First-principles data

PET-OMat-S (machine-learned potential) predicts that the Fe-Co-Ni compound FeCo3Ni (space group R3m) has a unit-cell volume (hexagonal axes) of 164.9 Å³ and a number of atoms in the cell of 15.

PET-OMAD-S (machine-learned potential) predicts that the Sc-Hf-Ir compound Sc2HfIr3 (space group P4/mmm) has a unit cell volume (6 atoms) of 99.62 Å³.

GGA-PBE predicts that the Ba-Mn-Au compound BaMnAu2 (space group P4/mmm) has a cell volume V (4 atoms) of 94.03 Å³.

PET-OMat-S (machine-learned potential) predicts that TaNbC2 (space group R-3m) has a unit cell volume (hexagonal axes) of 136.0 Å³ and a number of formula units Z of 3.